Calculated properties

- CsCdAs, (100) thin film, roughly 9 angstroms thick, using the ordered phase's crystallographic axes, outermost arsenic atoms replaced by bismuth: GGA-PBEsol electron affinity 2.7 eV
- Cs₂Tm₂HfS₆ (C2/m): r2SCAN+rVV10 b-axis hole mass m_h,b 0.55 m_0, effective hole mass parallel to a 0.56 m_0, hole effective mass m_h* normal to the (001) plane 36 m_0
- ZrFe₆Ge₄ (R3̄m), (0001)-oriented surface, Ge termination above 3 Fe: r²SCAN sphere-integrated magnetic moment of the topmost iron atoms 2.95 μ_B
- Ti₅Te (P6̄2m): r²SCAN orbital-resolved DOS at E_F for Ti 3d (eV⁻¹ per Ti atom) 1.13, orbital-resolved DOS at E_F for Te 5s (eV⁻¹ per Te atom) 0.014, orbital-resolved DOS at E_F for Te 5p (eV⁻¹ per Te atom) 0.093
- Na4TiO4 (P-1), at 600 K: r²SCAN phononic part of the thermal conductivity 2.1 W/m-K, lattice contribution to thermal conductivity in the isotopically pure limit 2.1 W/m-K, κ_L at 100 nm grain size 1.9 W/m-K, lattice thermal diffusivity (D_lat) 0.76 mm²/s, isochoric heat capacity per unit volume 2.81 MJ/(m³ K), heat-capacity-weighted mean anharmonic linewidth relative to frequency (%) 6.7
- Cs₂TlMo₃F₁₂ (C2/m): r2SCAN+U E_above_hull 6 meV per atom, density 4.71 g/cc, spin-orbit-corrected formation energy per atom -2.780 eV per atom
- silver nitrate (R3̄c), [0001]–[112̄0] shear strain: +4.5%: r²SCAN frequency of the lowest Γ-point optical mode (negative values denote imaginary frequencies) -48.18 cm-1, relative permittivity ε_r (electronic contribution, averaged over directions) 3.478, direction-averaged n(0) 1.865; vs measured: unstrained AgNO3 (Pbca): refractive index 1.744 (293 K)
- K2CaCoF6 (P2/m): r2SCAN+U average Bader volume of K 19.8 Å^3, average Bader volume of Ca 10.8 Å^3, average Bader volume of Co 9.2 Å^3, average Bader volume of F 15.5 Å^3
- MgMnTi₂O₆ (R3), at T = 600 K: r2SCAN+U ω at 50% κ_ph accumulation (100 nm grains) 95 cm-1, ω at 90% κ_ph accumulation (100 nm grains) 308 cm-1
- CaPt4Zn8 (I4/mmm): r²SCAN orbital-resolved DOS at E_F for Ca 3d (eV⁻¹ per Ca atom) 0.51, orbital-resolved DOS at E_F for Pt 5d (eV⁻¹ per Pt atom) 0.19, orbital-resolved DOS at E_F for Zn 3d (eV⁻¹ per Zn atom) 0.009
- ordered W₀.₅Mo₀.₅S₂ (Cm), Bi atom occupying a Mo lattice site (site 1 of 2), 1 of 6 replaced: rVV10 (remark: doubtful) net spin magnetic moment per cell 0.294 μ_B, largest on-site spin moment 0.088 μ_B
- IrPtCuGa (F4̄3m): r²SCAN ω_p 5.75 eV, rms band velocity at the Fermi level 7.26 ×10⁵ m/s, figure of merit ρ_0λ 11.9 ×10⁻¹⁶ Ω m²
- Ca₂LaMn₄AmO₁₂ (Pm): r2SCAN+U ω_p 2.26 eV, rms band velocity at the Fermi level 3.01 ×10⁵ m/s, figure of merit ρ_0λ 35.9 ×10⁻¹⁶ Ω m², minimum unscreened plasma frequency 2.09 eV, maximum plasma frequency 2.53 eV, electrical resistivity times electron mean free path (ρ·λ) for transport along the best axis 31.3 ×10⁻¹⁶ Ω m²
- FrRb₂PtO₂ (Pnnm): r2SCAN+rVV10 effective hole mass parallel to a 6.9 m_0, effective mass of holes in the c direction 10 m_0, b-axis hole mass m_h,b 16 m_0
- Sr₂IrNbO₆ (P2₁/m): r²SCAN electric field gradient (EFG) V_zz at niobium nuclei 4.59 ×10²¹ V/m², asymmetry parameter of the electric field gradient at Nb 0.28, magnitude of the Nb quadrupole coupling constant 35.5 MHz, position of the highest-frequency peak in the niobium NQR spectrum 5.88 MHz
- ordered BeSe₀.₅Te₀.₅ (I4̄2d): LDA static k value 8
- Mg₃Ga₈ (Immm): r²SCAN C_abs/V of a small sphere in water (400–700 nm) 9.2 μm²/μm³, C_abs/V of a small sphere in water (700–1350 nm) 4.0 μm²/μm³
- ordered Hf₀.₃₇₅Zr₀.₆₂₅N (P6̄m2): r2SCAN, quasi-harmonic to first order direction-averaged linear expansion coefficient α_L(300 K) computed with the r2SCAN functional 6.3 10⁻⁶/K, average linear thermal expansion coefficient from 300 to 1000 K calculated with r2SCAN 7.5 10⁻⁶/K, r2SCAN-calculated mean Grüneisen constant at 300 K 1.82, (∂P/∂T)_V at 300 K (r2SCAN) 4.96 MPa/K
- Pt₁₂ZnSb₃ (P4/mmm): r²SCAN interband ε_2 averaged over 800–2500 nm 22
- CsRb2BO3 (Pmmn): r2SCAN+SOC SOC-induced valence-band spin splitting 0.00 meV, linear-in-k valence-band spin-splitting parameter 0.00 eV Å, energy separation of the spin-split conduction bands 0.00 meV, CB spin-splitting coefficient α 0.00 eV Å
- Cs₃KAuI₂Cl (Pm): GGA-PBEsol θ_D from the mean sound velocity 103.1 K
- RbAg₂NbS₄ (I222), (103)-oriented surface: r²SCAN γ_surf 0.2 J/m^2
- cubic hafnium pyrovanadate (Pa3̄), (100)-oriented surface, on: cation: r²SCAN energy of adsorption of H₂O at a metal or metalloid ion site -1.08 eV, energy of adsorption of NH₃ at a metal or metalloid ion site -1.42 eV, adsorption energy difference (H₂O minus NH₃) at a metal or metalloid cation site 0.33 eV
- Sr₃Mg₂Ag₄ (C2/m): r²SCAN interband imaginary permittivity ε″ at 0.5 eV 101, interband imaginary permittivity ε″ at 0.75 eV 46, interband imaginary permittivity ε″ at 1 eV 24, interband imaginary permittivity ε″ at 1.25 eV 16, interband imaginary permittivity ε″ at 1.5 eV 12, interband imaginary permittivity ε″ at 2 eV 7.2